Calculated properties

Calculations on In3Te [Imma] with r²SCAN+rVV10 yield a L* value of 85, an a* (CIELAB colour) of -1, a CIELAB b* (+ yellow, − blue) of -2 and a CIELAB chroma C* of 3.
Calculations on ordered In1.5Ga1.5Sn4 [Immm] with r2SCAN yield a L* value of 93, an a* (CIELAB colour) of 1, a CIELAB b* (+ yellow, − blue) of 0.00 and a CIELAB chroma C* of 1.
With r2SCAN, we obtain for Pd5Al2 [Ibam] a L* value of 79, an a* (CIELAB colour) of 0.00, a CIELAB b* (+ yellow, − blue) of 2 and a CIELAB chroma C* of 2.
With r2SCAN, we obtain for Er2Ru3Ge5 [Ibam] a L* value of 73, an a* (CIELAB colour) of -2, a CIELAB b* (+ yellow, − blue) of 0.00 and a CIELAB chroma C* of 2.
With r2SCAN, we obtain for Sc6SnAs3P2 [C2/m] a L* value of 71, an a* (CIELAB colour) of -1, a CIELAB b* (+ yellow, − blue) of 1 and a CIELAB chroma C* of 2.
Calculations on NiRh2Se2 [Ibam] with r2SCAN yield a L* value of 82, an a* (CIELAB colour) of 1, a CIELAB b* (+ yellow, − blue) of 0.00 and a CIELAB chroma C* of 1.
Calculations on Ti8Sb [I4/mmm] with r2SCAN yield a L* value of 76, an a* (CIELAB colour) of 5, a CIELAB b* (+ yellow, − blue) of 0.00 and a CIELAB chroma C* of 5.
With r2SCAN, we obtain for MnFe2Ru [F-43m] a L* value of 84, an a* (CIELAB colour) of 0.00, a CIELAB b* (+ yellow, − blue) of 4 and a CIELAB chroma C* of 4.